Calculated properties

rhombohedral alite (tricalcium silicate), C atom occupying an O lattice site, crystallographic site 9b, atomic coordinates (0.12, 0.88, 0.46) by HSE06 hybrid DFT (remark: The perfect crystal gains by a distortion that a defect or a carrier set off in another calculation, so it is probably unstable at 0 K, and these numbers are for the undistorted form) -> transition level above valence band (+4/+3) 0.09 eV, transition level below conduction band (+4/+3) 4.73 eV, transition level above valence band (+3/+2) 0.96 eV, transition level below conduction band (+3/+2) 3.86 eV, transition level above valence band (+2/+1) 1.74 eV, transition level below conduction band (+2/+1) 3.08 eV
orthorhombic silicon disulfide, Cr atom occupying a Si lattice site by r2SCAN+rVV10 with HSE06 band edges -> transition level above valence band (+1/0) 0.41 eV, transition level below conduction band (+1/0) 3.43 eV, transition level above valence band (0/-1) 1.86 eV, transition level below conduction band (0/-1) 1.98 eV
amorphous Si3N4, Cu on Si's site, mean over sites by HSE06 hybrid DFT (remark: this method failed its lab check in oxides; a learned potential made the glass) -> transition level above valence band (0/-2) 1.31 eV, transition level below conduction band (0/-2) 2.90 eV
silver cadmium aluminum telluride (AgCd2AlTe4) in I-42m, Ag antisite on the Cd site by r2SCAN+rVV10 with HSE06 band edges -> transition level above valence band (0/-1) 0.15 eV, transition level below conduction band (0/-1) 1.68 eV
1T-ZrS2 in P-3m1, F on S's site by HSE06 hybrid DFT (remark: further charges may be stable) -> transition level above valence band (+1/0) 1.66 eV, transition level below conduction band (+1/0) 0.02 eV
M-type lutetium tantalate, vacant O site, 8f (0.25, 0.47, 0.22) by DD-RSH-CAM -> transition level above valence band (-1/-2) 6.60 eV
Bi2OS2 in P4/nmm, interstitial O by r2SCAN+rVV10 with HSE06 band edges -> transition level above valence band (+4/0) 0.38 eV, transition level below conduction band (+4/0) 0.91 eV, transition level above valence band (0/-2) 0.98 eV, transition level below conduction band (0/-2) 0.31 eV
hafnium oxide (HfO2) in Pca21, complex of a Ta atom occupying a Hf lattice site and a Si atom occupying a Hf lattice site by PBE0 (remark: the host may rearrange around Si_Hf–Ta_Hf(+3)) -> transition level above valence band (+3/+2) 0.74 eV
3R-AgScO2, C atom occupying an O lattice site by HSE06 hybrid DFT -> transition level above valence band (+4/+3) 1.02 eV, transition level below conduction band (+4/+3) 2.49 eV, transition level above valence band (0/-1) 2.38 eV, transition level below conduction band (0/-1) 1.13 eV, transition level above valence band (-1/-2) 2.82 eV, transition level below conduction band (-1/-2) 0.69 eV
MgZn3S4 in P-43m, Gd on Zn's site by HSE06 hybrid DFT (remark: 4f levels left out) -> transition level above valence band (+1/0) 3.52 eV, transition level below conduction band (+1/0) 0.05 eV, transition level above valence band (0/-1) 3.56 eV, transition level below conduction band (0/-1) 0.01 eV
niobium iridium gallium antimonide (Nb2Ir2GaSb) in I-42d, vacant Sb site by r2SCAN with HSE06 band edges -> transition level above valence band (+1/0) 0.50 eV, transition level below conduction band (+1/0) 0.48 eV
silicon (Si), complex of a Fe interstitial defect and an Al substitutional by HSE06 hybrid DFT -> transition level above valence band (+1/0) 0.17 eV, transition level below conduction band (+1/0) 0.98 eV
beta-NaFeO2-type magnesium silicon nitride, vacant N site, Wyckoff position 4a (0.11, 0.16, 0.42) by DD-RSH-CAM -> transition level above valence band (0/-1) 4.94 eV, transition level below conduction band (0/-1) 1.51 eV, transition level above valence band (-1/-2) 6.23 eV, transition level below conduction band (-1/-2) 0.22 eV
Ga2Te5 in Cmc21, As on Te's site, site 4a at 0 0.24 0.27 by HSE06 hybrid DFT (remark: further charges may be stable) -> transition level above valence band (+1/-1) 0.15 eV, transition level below conduction band (+1/-1) 1.09 eV
zinc sulfide (ZnS) in P3m1, Cu atom occupying a Zn lattice site, Wyckoff site 1b, x = 1/3, y = 2/3, z = 0.75 by HSE06 hybrid DFT -> transition level above valence band (0/-1) 1.09 eV, transition level below conduction band (0/-1) 2.29 eV [observed: ZnS (phase not stated): defect level above the valence band = 1250 meV, or 1.25 eV (for Cu, acceptor), defect level above the valence band = 1.2 eV (for Cu, acceptor, approximate)]
BaGaF5 in P212121, F vacancy, site 4a at 0.12 0.65 0.17 by DD-RSH-CAM -> transition level above valence band (+1/-1) 9.61 eV, transition level below conduction band (+1/-1) 2.84 eV
barium tin sulfide (BaSnS3) in Pnma, S interstitial by r2SCAN+rVV10 with HSE06 band edges -> transition level above valence band (+2/+1) 0.29 eV, transition level below conduction band (+2/+1) 1.40 eV, transition level above valence band (+1/0) 0.88 eV, transition level below conduction band (+1/0) 0.81 eV
PbTi2O6 in C2/m, Nb on Ti's site by HSE06 hybrid DFT -> transition level above valence band (+1/0) 2.22 eV, transition level below conduction band (+1/0) 0.00 eV
silver phosphide (Ag3P11) in Cm, O atom occupying a P lattice site, Wyckoff position 2a (0.81, 0, 0.04) by DD-RSH-CAM -> transition level above valence band (+1/-1) 0.93 eV, transition level below conduction band (+1/-1) 0.54 eV
monoclinic zirconia, Pb atom occupying a Zr lattice site by DD-RSH-CAM -> transition level above valence band (0/-2) 3.67 eV, transition level below conduction band (0/-2) 2.60 eV
a-TiO2, S atom occupying an O site, averaged over sites by HSE06 hybrid DFT (remark: this method failed its lab check; a learned potential made the glass) -> transition level above valence band (+2/0) 2.78 eV, transition level below conduction band (+2/0) 1.46 eV
alpha-alumina, Y atom occupying an Al lattice site by PBE0 (remark: at or just beyond a band edge in HSE06) -> transition level above valence band (0/-1) 8.76 eV, transition level below conduction band (0/-1) 0.10 eV
NaY(PO4)F in C2/m, N on O's site, site 8j at 0.19 0.32 0.65 by DD-RSH-CAM -> transition level above valence band (+3/+2) 0.74 eV, transition level below conduction band (+3/+2) 9.23 eV, transition level above valence band (0/-1) 4.78 eV, transition level below conduction band (0/-1) 5.19 eV
chalcopyrite copper indium sulfide, vacant Cu site by HSE06 hybrid DFT -> transition level above valence band (0/-1) 0.07 eV, transition level below conduction band (0/-1) 1.13 eV